Simulation summary

When Zr2Cu2Si2AsP (#99) is calculated with r²SCAN, the occupation n_4s per As atom is 1.5, the As 4s-band center vs. EF (occupied states) is -12.23 eV, the occupation n_4p per As atom is 3.9, the As 4p-band center vs. EF (occupied states) is -4.24 eV, the occupation n_3p per P atom is 4.0 and the P 3p-band center vs. EF (occupied states) is -4.47 eV.
We ran r²SCAN on melt-quenched amorphous Si-La-Al-O (cation ratio Si:La:Al = 56:29:15) (remark: a learned potential made the glass) and found that its dielectric constant κ (static) is 10.126.
We ran r²SCAN on In4RhCu (#97) and found that its DOS within ~0.2 eV of EF is 0.392 states/eV per atom.
When largely disordered La3Pt on amorphous ZrO2 with 2 O/nm² between them is calculated with r²SCAN with HSE06 band edges (remark: a learned potential made the glass; doubtful), the barrier height ΦBp is 4.389 eV.